Simulation summary

Compound  Symmetry  Theory  Volume [Å³/atom]
CdInCl3  Pnma  r²SCAN+rVV10  25.7
orthorhombic RuFeCsAs2  Pmma, no. 51  r²SCAN  24.3